DFT results

Bi2O2Se in I4/mmm, at 7.5 GPa | PBEsol (remark: without LO-TO splitting) | highest Γ-point phonon frequency: 470 cm-1
Ti3Fe2Zn in P4/mmm, at 2.5 GPa | PBEsol | calculated band gap: 0.0 eV
orthorhombic Y$_{2}$TiO$_{5}$ in Pnma | r²SCANh | calculated band gap: 4.9 eV
B2 TiRh in Pm$\bar{3}$m | r2SCAN | reflectance at 450 nm: 44 % | reflectance at 550 nm: 41 % | reflectance at 633 nm: 38 % | reflectance at 650 nm: 37 %
Cd$_{4}$HgSTe$_{4}$ in Cm | PBEsol (remark: doubtful: the gap is so narrow that the bands may be inverted) | reciprocal of the direction-averaged inverse hole effective mass: 0.073 m_e
Ta$_{4}$Cr$_{3}$ in P6/mmm, neutral V$_\text{Ta}$ (15-fold site), cell size N$_{atoms}$ = 28 | r2SCAN | N(E) within ~0.4 eV of E$_{F}$: 0.889 states/eV per atom
AuSn$_{4}$Sb in R$\bar{3}$m | r2SCAN | mean atomic volume: 28 A^3/atom
Ba3SrAu2O in Cmme | r2SCAN | N(E) within ~0.4 eV of E$_{F}$: 0.760 states/eV per atom
KAg$_{2}$PS$_{4}$ in I$\bar{4}$2m | PBEsol | E$_{f}$: -0.5 eV/atom
Be2PN3 in Cmc21, O on N's site, site 8b at 0.16 0.17 0.38, in the growth that favours it most | r²SCAN with HSE06 band edges (remark: further charges may be stable) | midgap formation energy: 1.21 eV
Ca$_{3}$AgGa$_{3}$Sn$_{2}$ in P$\bar{6}$2m | r2SCAN | NN Ag–Ga separation: 2.83 Å | NN Ga–Sn separation: 2.89 Å | NN Ca–Ag separation: 3.02 Å
Li6Pb2O7 in P-1 | r2SCAN | NN Li–O separation: 1.88 Å | NN Pb–O separation: 2.08 Å
Mn$_{2}$Ni$_{9}$Sb in P4/mmm | r2SCAN | net spin moment: 1.0 Bohr magnetons per atom
Pd$_{5}$Cu$_{6}$Au in Cmmm | r2SCAN | NN Pd–Cu separation: 2.57 Å | NN Cu–Au separation: 2.61 Å
KAgSe in P4/nmm | r²SCAN+rVV10 | pressure derivative of the band gap: 47.7 meV/GPa | calculated hydrostatic deformation potential of the gap (dE_g/dlnV): -1.62 eV | calculated a$_{V}$ (lowest direct gap): -1.62 eV | bulk modulus B: 34.0 GPa
ZnWO$_{4}$ in P2/c | HSE06 | G (polycrystalline average): 48.1 GPa | tensile modulus (isotropic): 130 GPa | orientation-averaged Poisson's ratio: 0.352 | elastic stiffness c11: 235 GPa | elastic stiffness c12: 94.4 GPa | elastic stiffness c13: 120 GPa
BaSrHfZrO$_{6}$ in F$\bar{4}$3m | G0W0 with spin-orbit coupling | calculated band gap: 5.5 eV
Sc3Cu2In3 in P-62m | r2SCAN | average Sc Bader charge: 1.50 e | average Cu Bader charge: -1.21 e | average In Bader charge: -0.69 e
KMnGeF$_{5}$ in C2/c | r²SCAN+U | potassium 3p occupation number per atom: 6.0 | normalized first moment of the occupied K 3p projected density of states about the VBM: -11.71 eV | manganese 3d occupation number per atom: 5.1 | normalized first moment of the occupied Mn 3d projected density of states about the VBM: -1.86 eV | germanium 4s occupation number per atom: 1.7 | normalized first moment of the occupied Ge 4s projected density of states about the VBM: -4.41 eV
CuC$_{6}$H$_{8}$O$_{4}$·2H$_{2}$O in P$\bar{1}$ | r²SCAN+rVV10 | average Cu Bader charge: 1.26 e | average H Bader charge: 0.24 e | average C Bader charge: 0.57 e | average O Bader charge: -1.25 e
Sr$_{7}$GeN$_{6}$ in Pbcn | r2SCAN | germanium 4s occupation number per atom: 1.0 | normalized first moment of the occupied Ge 4s projected density of states about the VBM: -9.26 eV | germanium 4p occupation number per atom: 1.2 | normalized first moment of the occupied Ge 4p projected density of states about the VBM: -2.96 eV | nitrogen 2p occupation number per atom: 4.7 | normalized first moment of the occupied N 2p projected density of states about the VBM: -1.00 eV
Pd$_{2}$CuAg$_{3}$ in P$\bar{1}$ | r2SCAN | Pd-4d N(E$_{F}$) per eV per Pd atom: 0.34 | Cu-3d N(E$_{F}$) per eV per Cu atom: 0.10 | Ag-4d N(E$_{F}$) per eV per Ag atom: 0.044
RbGaThBr$_{6}$ in P$\bar{3}$1c | r²SCAN+rVV10 | main component V$_{zz}$ of the EFG tensor at Br: -6.53 ×10²¹ V/m² | EFG asymmetry (Br): 0.63 | absolute value of the nuclear quadrupole coupling constant of bromine: 48.8 MHz | maximum bromine nuclear quadrupole resonance (NQR) frequency: 26.0 MHz
MgAuGa in P$\bar{6}$2m, (11$\bar{2}$1) facet, outermost layer a half-occupied layer of Au, subsurface Ga and, on the other side, outermost layer a half-occupied layer of Au, subsurface 2 Au | r2SCAN | average surface formation energy: 0.91 J m⁻² | directionally averaged mean tensile surface stress f: 1.2 N/m